formula	symmetry	method	effective mass of electrons [m0]
Li2MgGeS4	#121	r2SCAN-L	0.64